Computed values

Crystal	Space group	Theory	Result
half-Heusler ScAuSn	F-43m	DFT-r2SCAN	conventional cell volume 270.7 Å³; number of formula units Z 4
tetragonal CuGeSeTe	P4/mmm	DFT-PBEsol	conventional cell volume 81.88 Å³; number of atoms in the cell 4
hexagonal BaRu3Si2	P6/mmm	DFT-r2SCAN	volume of the unit cell 104.5 Å³; number of atoms in the cell 6
Tm3RuZn2	P4/mmm	DFT-r2SCAN	cell volume V 122.3 Å³; number of atoms in the cell 6
tetragonal Ca3MgCuAg	I4/mmm	DFT-r2SCAN	cell volume V 628.0 Å³; number of atoms in the cell 24
trigonal Li3ScSb2	P-3m1	DFT-r2SCAN	conventional cell volume 118.3 Å³; number of formula units Z 1; volume per atom 19.71 Å³
orthorhombic BaPd5Ge3	Cmcm	DFT-r2SCAN	unit cell volume (36 atoms) 677.2 Å³
α-Ge3N4	-	DFT (LDA)	unit cell volume 335.4 Å³; number of formula units Z 4; volume per atom 11.98 Å³
In2GaP2Bi	P3m1	PET-MAD-S 1.6 (machine-learned potential)	unit-cell volume (6 atoms) 165.6 Å³; volume per atom 27.60 Å³
rhombohedral ordered Mg0.4Zn0.6	R-3m	DFT-HSE06	unit cell volume (hexagonal axes) 273.2 Å³; number of atoms in the cell 15
monoclinic Sc2MoAl2Ga	C2/m	DFT-HSE06	conventional cell volume (12 atoms) 213.7 Å³; volume per atom 17.81 Å³
tetragonal BeSiSb2	I-42d	MS-B86bl	cell volume 398.7 Å³; number of atoms in the cell 16
CaMgAgGaSe4	I-4	SOGGA	volume of the unit cell 429.3 Å³; number of formula units Z 2
MgGe2F6	C2/c	DFT-r2SCAN	cell volume (36 atoms) 701.3 Å³
cubic PdPt3	Fm-3m	EAM (force field)	unit cell volume 247.2 Å³; number of formula units Z 4
orthorhombic YMgSi	Pnma	DFT-r2SCAN	unit-cell volume 258.8 Å³; number of formula units Z 4
orthorhombic NiCo2Si6	Immm	DFT-PBE	cell volume 234.6 Å³; number of formula units Z 2
tetragonal NbRh3Cd2	P4/mmm	DFT-r2SCAN	volume of the conventional unit cell (6 atoms) 97.49 Å³
monoclinic Bi5SbTe2S7	Cm	r2SCAN+D3(BJ)	volume of the conventional unit cell 836.4 Å³; number of formula units Z 2
CaMo2B6	Immm	DFT-r2SCAN	cell volume (Z = 2) 187.0 Å³
monoclinic Ir4Cd4AlB	C2/m	BEEF-vdW	conventional cell volume 346.2 Å³; number of atoms in the cell 20
monoclinic Ba2BiV3O11	P21/c	DFT-r2SCAN	cell volume V (68 atoms) 1053 Å³
rhombohedral MgNiF6	R-3	DFT-r2SCAN	conventional cell volume (hexagonal axes) 263.3 Å³; number of atoms in the cell 24
CdGePAs	I212121	DFT-r2SCAN	unit cell volume (Z = 4) 380.7 Å³